Calculated properties

Formula	Symmetry	Method	Result
PrIr2P2	P4/nmm	r2SCAN meta-GGA	volume of the conventional unit cell (Z = 2) 167.3 Å³
Ta3Nb3Pt2	R32	DFT (PBEsol)	volume of the conventional unit cell (hexagonal axes) 405.9 Å³; number of formula units Z 3; volume per atom 16.91 Å³
CdBi2HfO6	R3	TPSSh	volume of the conventional unit cell (hexagonal axes, Z = 3) 439.6 Å³
ScPd2Si2	I4/mmm	HSE06 hybrid DFT	volume of the conventional unit cell 159.4 Å³; number of formula units Z 2
gamma′-AlNi3	Pm-3m	MACE-MPA-0 (machine-learned potential)	volume of the conventional unit cell 45.17 Å³; number of formula units Z 1
CaMgVI6	P312	r2SCAN+D3(BJ)	volume of the conventional unit cell 322.2 Å³; number of formula units Z 1
Nb2CSb MAX phase	-	AM05	volume of the conventional unit cell (Z = 2) 125.1 Å³
RbCu2P	Fd-3m	HSEsol	volume of the conventional unit cell 964.5 Å³; number of atoms in the cell 32
hexagonal Laves phase Mn2Co3Ge	P63/mmc	r2SCAN meta-GGA	volume of the conventional unit cell 153.5 Å³; number of atoms in the cell 12
AgScS2	I-42d	DFT (PBEsol)	volume of the conventional unit cell 371.3 Å³; number of atoms in the cell 16
Ga5Ge2	Cmc21	r2SCAN meta-GGA	volume of the conventional unit cell 1291 Å³; number of formula units Z 8
tetragonal pentamolybdenum trisilicide	I4/mcm	PET-MAD (a learned potential that was trained on r2SCAN), at its own relaxed structure and not DFT's	volume of the conventional unit cell (Z = 4) 456.6 Å³